DFT results

PbB4O7 (Pmn21) by vdW-DF2 → unit cell volume (24 atoms) 218.9 Å³
Cd2Hg2S2SeTe (#123) by r²SCAN+D3(BJ) → unit cell volume 183.8 Å³, number of atoms in the cell 8, volume per atom 22.97 Å³
BrClNa2 (#123) by GGA-PBE → unit cell volume 94.71 Å³, number of atoms in the cell 4, volume per atom 23.68 Å³
Ca3La4O9 (#9) by r²SCAN → unit cell volume (64 atoms) 956.8 Å³
BFe6In2 (#189) by GGA-PBEsol → unit cell volume 115.7 Å³, number of atoms in the cell 9
Ba2PbSiZn2 (#38) by HISS → unit cell volume 360.1 Å³, number of formula units Z 2
Hg-1212 (Hg-1212) by r²SCAN → unit cell volume (Z = 1) 191.4 Å³
CuHg7 (#65) by HISS → unit cell volume 358.8 Å³, number of formula units Z 2, volume per atom 22.42 Å³
Co2NiSi6 (#164) by GGA-PBEsol → unit cell volume 113.3 Å³, number of formula units Z 1
Cd2GeS4 (#121) by r²SCAN+rVV10 → unit cell volume (14 atoms) 346.8 Å³
Al2La2Sr (#65) by PET-MAD-S 1.6 (machine-learned potential) → unit cell volume 332.5 Å³, number of atoms in the cell 10
Ba2F6Pt (#139) by r²SCAN → unit cell volume (18 atoms) 288.6 Å³
Mo6TaTi (#123) by r²SCAN → unit cell volume (Z = 1) 126.7 Å³, volume per atom 15.84 Å³
GaIn5P4Sb2 (#6) by PET-OMAD-S (machine-learned potential) → unit cell volume 327.3 Å³, number of formula units Z 1, volume per atom 27.27 Å³
BiFe2O8Sb (#71) by HSE → unit cell volume 275.3 Å³, number of atoms in the cell 24
Ag2Te4W (#121) by r²SCAN+rVV10 → unit cell volume 436.4 Å³, number of formula units Z 2, volume per atom 31.17 Å³